First-principles data

We ran r²SCAN on ScFe3Ge2 (P6/mmm) and found that its energy above hull is 80 meV/atom, its cohesive energy is 4.57 eV/atom, its states at Fermi level is 0.21 per eV per atom, its unenhanced Sommerfeld coefficient is 2.94 mJ/(mol K²) and its density is 6.81 g/cm³.

When Ca8Ir2Cu (Cm) is calculated with r²SCAN, the energy above hull is 75 meV/atom, the cohesive energy is 3.35 eV/atom, the states at Fermi level is 0.45 per eV per atom, the unenhanced Sommerfeld coefficient is 11.8 mJ/(mol K²), the density is 3.93 g/cm³ and the formation energy with spin-orbit coupling is -0.172 eV/atom.